{"compound": "Pb4Se2TeS", "space_group": "Cm", "method": "LDA", "volume of the unit cell [Å³]": 441.3, "number of atoms in the cell": 16}
{"compound": "hexagonal lanthanum sesquioxide", "method": "PW91", "unit cell volume [Å³]": 83.17, "number of atoms in the cell": 5, "volume per atom [Å³]": 16.63}
{"compound": "TlGa2F9", "space_group": "P321", "method": "r2SCAN+rVV10", "cell volume [Å³]": 146.8, "number of atoms in the cell": 12}
{"compound": "BaGe2O5 (barium digermanate)", "space_group": "Cmce", "method": "r2SCAN+rVV10", "conventional cell volume (Z = 8) [Å³]": 775.0}
{"compound": "GdRu15RhGe15", "space_group": "R3", "method": "r²SCAN", "unit cell volume (hexagonal axes) [Å³]": 1410, "number of formula units Z": 3, "volume per atom [Å³]": 14.69}
{"compound": "ZrTe2", "space_group": "R-3m", "method": "LDA", "volume of the unit cell (hexagonal axes, Z = 3) [Å³]": 262.5}
{"compound": "Pd4Pt2CoAl2", "space_group": "Cm", "method": "PET-OMat-S (machine-learned potential)", "unit cell volume (Z = 2) [Å³]": 261.3}
{"compound": "Re8OsPt", "space_group": "P21/m", "method": "r²SCAN", "cell volume [Å³]": 292.2, "number of atoms in the cell": 20, "volume per atom [Å³]": 14.61}
{"compound": "La3ScS4", "space_group": "Pm-3m", "method": "r2SCAN-L", "cell volume (8 atoms) [Å³]": 190.5, "volume per atom [Å³]": 23.81}
{"compound": "PdPt2Te3Se3", "space_group": "R3", "method": "MACE-MPA-0 (machine-learned potential)", "volume of the unit cell (hexagonal axes) [Å³]": 638.0, "number of atoms in the cell": 27}
{"compound": "ZnIn2S4 (zinc thioindate)", "space_group": "R3m", "method": "r2SCAN+rVV10", "cell volume (hexagonal axes, 42 atoms) [Å³]": 953.4}
{"compound": "Hg2Cd3", "space_group": "C2/m", "method": "MACE-MPA-0 (machine-learned potential)", "remark": "doubtful: it relaxed to a cell whose proportions differ from the given one's by over 8%", "conventional cell volume [Å³]": 239.6, "number of formula units Z": 2, "volume per atom [Å³]": 23.96}
{"compound": "InS", "space_group": "P63/mmc", "method": "r²SCAN", "volume of the unit cell [Å³]": 220.1, "number of atoms in the cell": 8, "volume per atom [Å³]": 27.51}
{"compound": "Hf2Zr3Ir3", "space_group": "P63/mcm", "method": "GGA-PBEsol", "unit cell volume [Å³]": 299.5, "number of atoms in the cell": 16, "volume per atom [Å³]": 18.72}
{"compound": "Li2Ni2N", "space_group": "P4/mmm", "method": "r²SCAN", "unit cell volume (Z = 1) [Å³]": 53.15}
{"compound": "In2Ga2Al3As7", "space_group": "R3m", "method": "GGA-PBEsol", "cell volume V (hexagonal axes, 42 atoms) [Å³]": 1022}